Within r2SCAN+rVV10, C$_{12}$H$_8$CaN$_2$O$_6$ (space group P2$_1$/c) is found to have a volume of the conventional unit cell (Z = 2) of 564.3 Å³.